We ran r2SCAN meta-GGA on Zr2Ni12P7 [P-6, no. 174] and found that its absorptive part of the interband relative permittivity at 3 eV is 13 and its absorptive part of the interband relative permittivity at 5 eV is 7.9.
We ran HSE06 hybrid DFT on Sc2CuAl3 [P-6m2, no. 187] and found that its DOS near EF (about ±0.2 eV) is 0.418 states/eV per atom.
We ran DFT-LDA on gamma-FeSi2 (biaxially strained by +3.6% in the (001) plane, cell otherwise fixed) and found that its DOS near EF (about ±0.2 eV) is 0.898 states/eV per atom, its average electron speed at the Fermi level is 3.946 10⁵ m/s, its strain-induced change in total energy is 38.12 meV/atom and its average in-plane normal stress (+ tensile, − compressive) is 12.34 GPa.
When Sr4FePtO8 [Cmmm] is calculated with HSE06 hybrid DFT, the computed VBM–CBM gap is 0.00 eV.
We ran r2SCAN meta-GGA on NiAlS2 [I2_12_12_1, no. 24] (evaluated at temperature T = 300 K) and found that its grain-interior phonon thermal conductivity parallel to a at 100 nm grain size is 2.4 W/(m·K), its b-axis κph within one 100 nm crystallite is 2.2 W/(m·K) and its lattice thermal conductivity along the c axis within a single 100 nm grain is 2.2 W/(m·K).
We ran r²SCAN+U on AgBiFe2O6(O2) [P1, no. 1] and found that its mean Ag Bader volume is 16.4 Å³, its mean Bi Bader volume is 18.2 Å³, its mean Fe Bader volume is 7.5 Å³ and its mean O Bader volume is 13.3 Å³.
When Mn4CoNi3As4 [P-43m, no. 215] is calculated with r2SCAN meta-GGA, the mass per unit volume is 7.17 g/cm^3, the energy above the convex hull of competing phases is 24 meV/atom, the crystal binding energy relative to isolated atoms is 3.96 eV/atom and the density of states at the Fermi level is 0.36 per eV per atom.
We ran r2SCAN meta-GGA on Zn2NI [Pnma] and found that its Zn 3d electron count per atom (filled states) is 9.9, its normalized first moment of the occupied Zn 3d projected density of states about the VBM is -5.86 eV, its N 2p electron count per atom (filled states) is 4.8, its normalized first moment of the occupied N 2p projected density of states about the VBM is -2.73 eV, its I 5p electron count per atom (filled states) is 5.7 and its normalized first moment of the occupied I 5p projected density of states about the VBM is -1.62 eV.